1. LiMg7Fe8Ge8 in P4mm, double counting: fixed, bands: r2scan, kelvin: 600: r²SCAN+DMFT at 600 K with a fixed double counting, paramagnetic energy gap from paramagnetic DMFT 0.0 eV, DMFT long-time local moment along one axis in the paramagnetic state, maximum over sites 1.54 Bohr magnetons, maximum instantaneous local moment along a single axis (DMFT) 2.20 Bohr magnetons
2. Sc6Ir5Ga in Immm, orthorhombic: r2SCAN CIELAB lightness L* 75, redness (a*) 6, b* value 20, CIELAB chroma 21
3. CaMn2Sn2 in Fmmm, orthorhombic, in the CaAg2Sn2 lattice: PBEsol near-Fermi-level density of states (DOS, window half-width ≈ 0.2 eV) 0.771 states/eV per atom, DOS spin polarization near EF -25.40 %, maximum site-projected spin moment 3.300 Bohr magnetons
4. hexagonal NdGa2(10-11)/tetragonal Cu2CdSiTe4(110) interface, coincidence cell 2: r²SCAN+rVV10 minimum interfacial distance 2.38 Å, interface dipole Δ -1.08 eV
5. Rb2AuF5 in P4/mmm, tetragonal: r2SCAN (remark: doubtful) average electron effective mass 2.21 mₑ
6. MgBe3B2N2 in R3m, rhombohedral: r2SCAN K0 180 GPa
7. NaCu3O2 in Ibam, orthorhombic: r²SCAN+U K0 86 GPa
8. ordered Mg0.5Zn0.5Au7 in P4/mmm, tetragonal: r2SCAN nearest-neighbour Au–Au distance 2.86 Å, minimum gold–zinc bond distance d_min 2.86 Å, minimum magnesium–gold bond distance d_min 2.87 Å
9. CuNbO3 in P21/c, monoclinic, copper-on-niobium antisite defect: r²SCAN with HSE06 band edges (remark: further charges may be stable) ZPL for capture of a valence-band hole (initial charge state -3) 1.26 eV, structural relaxation energy after a defect of charge -3 captures a hole 0.22 eV, Eem (radiative h⁺ capture, initial charge -3) 1.04 eV
10. CsTiTeSe in Cc, monoclinic: r²SCAN+SOC magnetic moment 0.25 Bohr magnetons per atom
11. Y3BiTe2 in Immm, orthorhombic: HSE06 calculated SOC-corrected band gap 0.00 eV
12. Ba2Zn3Si in Fmmm, orthorhombic: r2SCAN width of the hyperbolic region 0.00 eV, average imaginary part of the interband relative permittivity (800–2500 nm) 36